* CuMnTeO6 (P42nm): r²SCAN+U mean phonon frequency (Cu) 230 cm-1, mean phonon frequency (Mn) 309 cm-1, mean phonon frequency (Te) 237 cm-1, mean phonon frequency (O) 442 cm-1
* Pr$_{2}$SnS$_{5}$ (Pbam, No. 55): r2SCAN meta-GGA mean phonon frequency 186 cm-1, Debye temperature of the mean phonon frequency 356 K, widest phonon gap 0 cm-1, zero point energy 34.6 meV/atom, isochoric specific heat at 298 K 0.329 J/(g K)